Calculations on RbZnTiCl₆ [C2] with r²SCAN+U+rVV10 yield a Weiss temperature θ_W of -1.0 K.

Calculations on FeTiNbO6 [P42nm] with r²SCAN+U yield a Weiss temperature θ_W of -24 K.

With r2SCAN, we obtain for Cd2Re2O7 [Fd-3m] (remark: With all its spins parallel, the crystal lies 4.4 meV per spin above this order in r2SCAN, which is far more than in the model. So its spins don't follow the model, and none of these values can be relied on) a Weiss temperature θ_W of 320 K.

With r2SCAN, we obtain for YCo₂In₅ [Immm] a Weiss temperature θ_W of 86 K.

With r²SCAN+U+rVV10, we obtain for KNaFeCl4 [P21] a Weiss temperature θ_W of -11 K.

Calculations on NbCoRu₂ [P4/mmm] with r2SCAN yield a Weiss temperature θ_W of -50 K and a width of the magnon spectrum of 265 meV.

Calculations on tetragonal spinel NiCr₂O₄ with r2SCAN yield a Weiss temperature θ_W of -365 K. Experimentally, NiCr2O4 (phase not stated) has a Curie-Weiss temperature of -470 K.

Calculations on Fe₂P₂O₇ [P1̄] with r²SCAN+U yield a Weiss temperature θ_W of 0.36 K.

With r²SCAN+U, we obtain for SrMgVF6 [P-31c] a Weiss temperature θ_W of -0.88 K.

Calculations on CaY₂Sc [P4/mmm] with r2SCAN yield a Weiss temperature θ_W of -297 K, a width of the magnon spectrum of 561 meV and a speed of the fastest magnons of 150 km/s.

Calculations on Sr₂TiMoO₆ [P2₁/c] with r²SCAN+U yield a Weiss temperature θ_W of -64 K.

With r²SCAN+U, we obtain for MnInO₃ [P1̄] a Weiss temperature θ_W of -30 K.

With r2SCAN, we obtain for Ti₅P₃ [P6₃/mcm] a Weiss temperature θ_W of 70 K.

With r2SCAN, we obtain for Cu₃Ir₄O₁₂ [Im3̄] a Weiss temperature θ_W of 182 K.

Calculations on ScGa₂MoO₆ [C2/c] with r²SCAN+U yield a Weiss temperature θ_W of -18 K.

Calculations on CaCu3O4 [Pm-3n] with r2SCAN yield a Weiss temperature θ_W of -262 K.

With r2SCAN, we obtain for Sc₂VCo₃ [P6₃/mmc] a Weiss temperature θ_W of 2.0 K.

With r2SCAN, we obtain for Ba2TaMoO6 [Fm-3m] a Weiss temperature θ_W of -648 K.

With r²SCAN+U, we obtain for NiTiTaO6 [P42nm] a Weiss temperature θ_W of 9.0 K.

With r²SCAN+U+rVV10, we obtain for CrH₂F₂ [C2/m] a Weiss temperature θ_W of 9.7 K.

With r²SCAN+U, we obtain for CoPtSbO₆ [P4₂nm] a Weiss temperature θ_W of -93 K.

With r²SCAN+U, we obtain for Ba3CoNb2O9 [P-3m1] a Weiss temperature θ_W of -6.2 K.